Q: What does r2SCAN give for Ag1 Al1 Au1 Pd1 [No. 99]?
A: The plasma energy is 7.21 eV, the v_F,rms is 10.6 ×10⁵ m/s, the figure of merit ρ_0λ is 10.4 ×10⁻¹⁶ Ω m², the minimum plasma frequency is 7.08 eV, the ω_p,max is 7.47 eV and the product of bulk resistivity and mean free path (ρ_0λ) along the optimal axis is 10.2 ×10⁻¹⁶ Ω m².

Task: estimate the HSE06 result for aluminum replacing silicon at the interface between type-A NiSi2(111) and Si(111) (1.95×10¹⁴ cm⁻²) (remark: an idealized interface; the same calculation in r2SCAN failed its lab check).
Answer: energy with respect to the main interfacial site when replacing Si in the silicon interior 1.75 eV, relative energy (Si site in the 3rd Si atomic layer vs. main interface site) 1.63 eV, site energy for Si-site substitution in the third atomic plane of NiSi2 (referenced to the main interfacial site) 0.00 eV and ΔE (substituting for Si in bulk NiSi2, relative to the main interface site) -0.48 eV

Q: What does r2SCAN give for CaNi4Ag [F-43m]?
A: The CIE 1976 lightness is 81, the color coordinate a* is -2, the colour coordinate b* is 1 and the C* is 2.

Task: estimate the r2SCAN result for La2 Mo3 O12 [No. 113].
Answer: static dielectric constant ε_0 9.0